Simulation summary

According to r2SCAN, IrCo2Y2B6 (Cmmm) has a bulk modulus K of 217 GPa.
At the r2SCAN level, Ta2BaSi4O14 (Cmm2) shows a bulk modulus K of 122 GPa.
According to MACE-MPA-0 (machine-learned potential), RhFe5 (C2/m) has a bulk modulus K of 188 GPa.
At the r2SCAN level, MgZr3Co8 (R3m) shows a bulk modulus K of 151 GPa.
According to r2SCAN, ThMn2Si2 (I4/mmm) has a bulk modulus K of 106 GPa.
At the MACE-MPA-0 (machine-learned potential) level, AgYTe2 (P2/m) shows a bulk modulus K of 29 GPa.
According to PBEsol, Ru2Ir3Ag (P4/mmm) has a bulk modulus K of 292 GPa.
At the MACE-MPA-0 (machine-learned potential) level, Hf3Ta4N7 (C2/m) shows a bulk modulus K of 315 GPa.